First-principles data

[r2SCAN] Ni3AuSi6 [R-3m, No. 166]: energy above the convex hull = 0.0 meV per atom, cohesive energy = 4.88 eV/atom, D(EF) = 0.15 per eV per atom, unrenormalized Sommerfeld coefficient γ0 = 3.5 mJ/(mol K²), ρ = 6.59 g/cc, ΔHf (incl. SOC) = -0.341 eV/atom
[r2SCAN] LuPdAs [P-62m, No. 189]: energy above the convex hull = 27 meV per atom, cohesive energy = 5.00 eV/atom, D(EF) = 0.11 per eV per atom, unrenormalized Sommerfeld coefficient γ0 = 0.75 mJ/(mol K²), ρ = 10.73 g/cc
[r2SCAN] Y2PdGa [P2_1/m, No. 11]: energy above the convex hull = 45 meV per atom, cohesive energy = 4.59 eV/atom, D(EF) = 0.62 per eV per atom, unrenormalized Sommerfeld coefficient γ0 = 5.88 mJ/(mol K²), ρ = 6.37 g/cc
[r2SCAN] Y4FeAg [C2/c, No. 15]: energy above the convex hull = 95 meV per atom, cohesive energy = 4.02 eV/atom, D(EF) = 0.93 per eV per atom, unrenormalized Sommerfeld coefficient γ0 = 13.14 mJ/(mol K²), ρ = 5.41 g/cc
[r2SCAN] Pd6AgSn [P4/mmm, No. 123]: energy above the convex hull = 30 meV per atom, cohesive energy = 4.10 eV/atom, D(EF) = 0.73 per eV per atom, unrenormalized Sommerfeld coefficient γ0 = 13.68 mJ/(mol K²), ρ = 11.41 g/cc, ΔHf (incl. SOC) = -0.252 eV/atom
[PBEsol+DMFT] TaCoCu4 [F-43m, No. 216]: Sommerfeld constant = 4.764 mJ/(mol K²)
[r2SCAN] ordered Ba1.5Sr1.5Ag2 [Amm2, No. 38]: energy above the convex hull = 11 meV per atom, cohesive energy = 2.52 eV/atom, D(EF) = 0.69 per eV per atom, unrenormalized Sommerfeld coefficient γ0 = 8.15 mJ/(mol K²), ρ = 4.89 g/cc
[r2SCAN] TiNb3N4 [Pm-3m, No. 221]: energy above the convex hull = 178 meV per atom, cohesive energy = 6.70 eV/atom, D(EF) = 0.46 per eV per atom, unrenormalized Sommerfeld coefficient γ0 = 8.64 mJ/(mol K²), ρ = 7.60 g/cc